Computed values

Li$_2$Pd$_6$B [P4/mmm]
functional: r2SCAN
cell volume (Z = 1): 127.6 Å³

CsZnInAs2 [I-4m2]
functional: HSE06+D3
volume of the unit cell: 265.4 Å³
number of formula units Z: 2

TiO$_2$ [P3$_1$21]
functional: revPBE
remark: doubtful: this method may have relaxed the cell to another structure than the given one
conventional cell volume (Z = 3): 166.1 Å³

VO2(B) [C2/m]
functional: r2SCANh
unit cell volume (Z = 8): 270.2 Å³

Ta$_2$Re [I4/mmm]
functional: r2SCAN
cell volume: 100.5 Å³
number of atoms in the cell: 6

Li2CaGeO4 [I-42m]
functional: r2SCAN
conventional cell volume (Z = 2): 172.8 Å³

CoTa2O6 [P321]
functional: r2SCAN+U
cell volume (27 atoms): 300.0 Å³

Cd4HgZnTe6 [P3m1]
functional: SevenNet-l3i5 (machine-learned potential)
cell volume V (12 atoms): 425.0 Å³
volume per atom: 35.42 Å³

Zn$_5$SSe$_2$Te$_2$ [Imm2]
functional: PET-OMAD-S+D3(BJ) (machine-learned potential)
cell volume V: 461.3 Å³
number of formula units Z: 2

CuAlI3Br [Cm]
functional: LDA
conventional cell volume (12 atoms): 341.8 Å³

Rb$_2$CuHgBr$_6$ [P2$_1$/c]
functional: r2SCAN+U+rVV10
unit cell volume: 627.8 Å³
number of formula units Z: 2

ordered Ta$_{0.25}$Nb$_{0.75}$NO [Cm]
functional: PBEsol
unit cell volume: 321.0 Å³
number of atoms in the cell: 24
volume per atom: 13.37 Å³

CrF$_2$ [P4$_2$/mnm]
functional: r2SCAN
cell volume (Z = 2): 82.98 Å³
volume per atom: 13.83 Å³

Heusler TaNi$_2$Al
functional: EAM (force field)
volume of the unit cell: 219.1 Å³
number of atoms in the cell: 16

EuSe$_2$ [I4/mcm]
functional: r2SCAN+D3
volume of the unit cell: 306.2 Å³
number of atoms in the cell: 12

Co$_4$Ge$_3$As [R3]
functional: r2SCAN
unit cell volume (hexagonal axes, 24 atoms): 294.7 Å³